Simulation summary

ScGeNbO₆ (P4₂nm), temperature: 300 K by r2SCAN meta-GGA -> ω at 50% κph accumulation (100 nm grains) 115 cm-1, ω at 90% κph accumulation (100 nm grains) 284 cm-1
Zn2Mn2Nb2O9 (P-3c1) by HSE06 hybrid DFT -> computed E_gap 3.16 eV
EuMn₂Bi₂ (P3̄m1) by r2SCAN meta-GGA (remark: not the ground state; without LO-TO splitting) -> top zone-centre optical mode 161 cm-1
SrFeP2O7 (P21/c) by r2SCAN+U -> elastic stiffness constant C44 30.9 GPa, elastic stiffness constant C55 44.0 GPa, elastic stiffness constant C66 46.0 GPa, elastic stiffness constant C15 11.8 GPa, elastic stiffness constant C25 10.3 GPa, elastic stiffness constant C35 0.7 GPa
LiZrCu₄ (F4̄3m), sheared by +4.5% between the [110] and [001] axes by r2SCAN meta-GGA -> min. optical phonon freq. at Γ (imag. as negative) 112.6 cm-1
Rb2Pt3USe6 (Fmmm) by HSE06 hybrid DFT -> computed E_gap 1.76 eV
3R-tantalum carbosulfide by r2SCAN+rVV10 -> electric field gradient Vzz at Ta -7.99 ×10²¹ V/m², Ta-site field-gradient asymmetry parameter 0.00, absolute value of the nuclear quadrupole coupling constant of tantalum 612 MHz, highest Ta NQR frequency 131 MHz, electric field gradient Vzz at C 0.07 ×10²¹ V/m², C-site field-gradient asymmetry parameter 0.05
Sc₂Ru₃Cu (R3̄m) by r2SCAN meta-GGA -> absolute value of the nuclear quadrupole coupling constant of ruthenium 41.4 MHz, highest Ru NQR frequency 11.9 MHz, electric field gradient Vzz at Cu -3.93 ×10²¹ V/m², Cu-site field-gradient asymmetry parameter 0.00, absolute value of the nuclear quadrupole coupling constant of copper 20.9 MHz, highest Cu NQR frequency 10.5 MHz
Ir₅InAl₄ (P4/mmm) by r2SCAN+rVV10 (remark: doubtful: it includes the strain energy of another functional's geometry) -> formation energy per atom -0.89 eV/atom
RbVCl₃ (P6₃/mmc) by DFT-LDA (remark: not the ground state) -> magnetic moment 0.48 Bohr magnetons per atom
Rb₂CaNp₃O₁₂ (C2/m) by r2SCAN+U -> magnetic moment 0.06 Bohr magnetons per atom
CoFe₃Al₈N₁₂ (P3m1), wavelength: 555, thickness: 200 by r2SCAN, from the optical spectrum -> intraband plasma frequency 0.79 eV
Ca₃Ir₂Zn₃ (Cmcm) by r2SCAN meta-GGA -> unscreened Drude ħω_p 3.00 eV, smallest principal Drude plasma energy ħω_p 2.48 eV, lowest plasmon energy 10.99 eV, −Re(ε)/Im(ε) at a wavelength of 633 nm 0.20, absorptance averaged over the solar spectrum in the opaque limit 43 %, daylight transmittance of a 10 nm film 27 %
SrYAgTe₂S (Cmcm), holes by HSE06+SOC -> 300 K Seebeck coefficient when doped to 1e+18 carriers per cubic centimeter 433 μV K⁻¹, 300 K Seebeck coefficient when doped to 1e+19 carriers per cubic centimeter 251 μV K⁻¹, 300 K Seebeck coefficient when doped to 1e+20 carriers per cubic centimeter 122 μV K⁻¹, 300 K Seebeck coefficient when doped to 1e+21 carriers per cubic centimeter 22 μV K⁻¹
YAg₂Ga₂ (P4/nmm) by r2SCAN meta-GGA -> DOS(EF) 0.47 per eV per atom
SrMg(110) [Pm3̄m]/NbB(010) [Cmcm] stack by r2SCAN+rVV10 -> work of separation W_sep 2.19 J m-2, closest atomic contact across the interface 2.73 Å, Φ(SrMg) − Φ(NbB) -1.11 eV
Cu₃Sn₄O₁₂ (Im3̄) by r2SCAN meta-GGA -> ratio of absorption cross-section to particle volume for a small sphere suspended in water at wavelengths of 400 to 700 nm 10 μm²/μm³, ratio of absorption cross-section to particle volume for a small sphere suspended in water at wavelengths of 700 to 1350 nm 1.4 μm²/μm³
Li4Nb4WMo4B27 (P31m) by r2SCAN meta-GGA -> mean atomic volume 8.7 Å³ per atom
Ba₂OBrF (P3m1) by r2SCAN+rVV10 -> conduction-band effective mass 0.46 m0
non-crystalline Ge₃₆Te₆₄ by r2SCAN+D3 (remark: a learned potential made the glass) -> ΔEf 0.048 eV/atom
Sr4SbAsO (I4mm), at 300 K by r2SCAN+rVV10 -> ω at 50% κph accumulation (100 nm grains) 67 cm-1, ω at 90% κph accumulation (100 nm grains) 223 cm-1
Np₂AsON (P3m1) by r2SCAN meta-GGA -> Np-projected spin moment magnitude from a calculation with spin-orbit coupling 2.52 μB, As-projected spin moment magnitude from a calculation with spin-orbit coupling 0.17 μB, N-projected spin moment magnitude from a calculation with spin-orbit coupling 0.18 μB, total spin magnetic moment with spin-orbit coupling 5.71 μB per formula unit
Y₂Ru₃Al (P6₃/mmc) by r2SCAN+SOC -> orbital moment per Y atom (M ∥ c) -0.002 μB
Hg₃AsS₄Cl (P6₃mc), n-type carriers by r2SCAN+SOC -> max. power factor/τ (T = 300 K) 4.9 ×10¹⁰ W/(m K² s), max. power factor/τ (T = 600 K) 11 ×10¹⁰ W/(m K² s), max. power factor/τ (T = 900 K) 16 ×10¹⁰ W/(m K² s)
ZnNi2F6 (P42/mnm), at 300 K by r2SCAN+U -> κL ∥ a (within one 100 nm grain) 7.1 W m⁻¹ K⁻¹, lattice contribution to the thermal conductivity along b within one grain of size 100 nm 7.1 W m⁻¹ K⁻¹, κL ∥ c (within one 100 nm grain) 9.4 W m⁻¹ K⁻¹
Nb₄SnC₂N (P6̄m2) by r2SCAN meta-GGA -> L* (CIELAB colour) 77, CIELAB red-green coordinate a* -1, b* 3, CIE 1976 a,b chroma 3
diamond (carbon), substitutional arsenic atom next to a hydrogen interstitial by r2SCAN meta-GGA -> E(0/+1) - E_VBM 2.09 eV
C14H12CdN4O5S2 (C2/c) by r2SCAN+rVV10 -> ratio of bulk to shear moduli (K/G) 2.83, longitudinal wave speed cL 3.74 km/s, transverse acoustic velocity 1.84 km/s, average sound velocity 2.06 km/s, Debye temperature TD 274 K, minimum phonon thermal conductivity 0.82 W m⁻¹ K⁻¹
Ag₃CuS₂ (I4₁/a) by r2SCAN meta-GGA -> formation energy per atom -0.15 eV/atom
Au5Ag4Sn (P3m1) by r2SCAN meta-GGA -> formation energy per atom 0.08 eV/atom
D024 HfPt3 (P63/mmc), holes by r2SCAN+SOC (remark: The undoped crystal's own electrons and holes change the coefficient by 10 μV/K or more up to 10²⁰ per cm³ at 300 K, up to 10²¹ at 600 K and up to 10²¹ at 900 K, and the second set's often at heavier doping and lower temperature too. Those values, of which some even have their sign reversed, hang on the overlap, and on giving electrons and holes the same relaxation time. HSE06 gives these bands no gap) -> 300 K Seebeck coefficient when doped to 1e+18 carriers per cubic centimeter -7 μV K⁻¹, 300 K Seebeck coefficient when doped to 1e+19 carriers per cubic centimeter -7 μV K⁻¹, 300 K Seebeck coefficient when doped to 1e+20 carriers per cubic centimeter -7 μV K⁻¹, 300 K Seebeck coefficient when doped to 1e+21 carriers per cubic centimeter 18 μV K⁻¹
CaAg₈In₄ (I4/mmm) by r2SCAN meta-GGA -> real part of the relative permittivity at 633 nm -20, dielectric loss factor ε″ at 633 nm wavelength 15